Simulation summary

| Compound | Space group | Functional | Remark | Result |
|---|---|---|---|---|
| NaLi2Si | No. 216 | GGA-PBE | - | total magnetic moment per formula unit 0.00 μB |
| Ba2ZrFeO6 | No. 225 | GGA-PBE | doubtful; other calculations of this phase find no net moment | net magnetic moment 3.97 μB/formula unit |
| Sr3Y2Sb4 | No. 1 | r2SCAN+rVV10 | - | net magnetic moment 0.00 μB per formula unit |
| double perovskite Ca3TeO6 | - | HSE | - | net magnetisation 0.00 μB per formula unit |
| VZn3 | No. 69 | AM05 | another spin order may be lower | total magnetic moment 2.16 μB per formula unit |
| Sc8InS4 | No. 87 | r²SCAN | - | total spin moment 0.00 μB per formula unit |
| MnS5F | No. 5 | HSE | another spin order may be lower | magnetic moment 3.73 μB per formula unit |
| LiLaO2 | Pnma | GGA-PBE | - | total spin moment 0.00 μB/formula unit |
| Bi2RuAlO6 | No. 123 | BLYP | another spin order may be lower | total magnetic moment 1.06 μB/formula unit |
| MoP2O8 | C2 | r2SCAN+U | - | net magnetic moment 0.00 μB per formula unit |
| InGa11Al4P16 | No. 121 | r2SCANh | - | net moment 0.00 μB/formula unit |
| Ir2CoAl4 | No. 123 | r²SCAN | another spin order may be lower | magnetic moment 0.64 μB per formula unit |
| KLiC2 | No. 59 | r²SCAN | - | total magnetic moment 0.00 μB/formula unit |
| Cs2KMoBr4Cl2 | No. 139 | revTPSS | another spin order may be lower | magnetic moment per formula unit 3.0 μB |
| ScNiC2 | P4/nmm | r²SCAN | - | magnetic moment per formula unit 0.00 μB |
| PrPaO4 | No. 141 | r²SCAN | 4f moments left out | total magnetic moment per formula unit 0.00 μB |
| ThCr2Ge2C | P4/mmm | GGA-PBE | - | magnetic moment per formula unit 0.00 μB |
| pseudobrookite-type Ti3O5 | - | r²SCAN | - | net magnetic moment 2.0 μB per formula unit |
| MnInGaO4 | No. 160 | r2SCAN+U | - | net magnetisation 0.00 μB per formula unit |
| Tl3SbTeSe2 | No. 19 | HSE06+D3 | - | net moment per formula unit 0.00 μB |
| CuCdAsO4 | Cmcm | r²SCAN | - | total spin moment per formula unit 0.00 μB |
| Rb6CaF8 | Fm-3m | r²SCAN | - | total spin moment 0.00 μB/formula unit |
| Pt3Se4 | R-3m | optB86b-vdW | - | magnetic moment 0.00 μB/formula unit |
| FeCoNi2 | No. 225 | r²SCAN | another spin order may be lower | net magnetic moment 6.33 μB/formula unit |